When V8GaC4 (C2/m) is calculated with r2SCAN meta-GGA, the elastic constant (C44) is 48.0 GPa, the elastic constant (C55) is 107 GPa, the elastic constant (C66) is 70.8 GPa, the elastic constant (C15) is 14.3 GPa, the elastic constant (C25) is 22.2 GPa and the elastic constant (C35) is -20.3 GPa.

We ran r2SCAN meta-GGA on CaSeO₄ (calcium selenate) (Cmcm, #63) and found that its elastic constant (C44) is 39.3 GPa, its elastic constant (C55) is 8.8 GPa and its elastic constant (C66) is 25.8 GPa.